DFT results

## monoclinic Cu₈PtFe₂ in C2/m
r2SCAN meta-GGA results
mean distance d_avg of the 12 nearest atoms from the Fe site: 2.561 Å